Computed values

CsCo2PuBr8 in R-3 / r2SCAN+U+rVV10 / ΔHf -1.29 eV per atom
La2Au4GaSi3 in P-4m2, point defect Pb(Si) (4-fold site), on 1 of 12 sublattice sites / HSE06 hybrid DFT / substitution energy 0.48 eV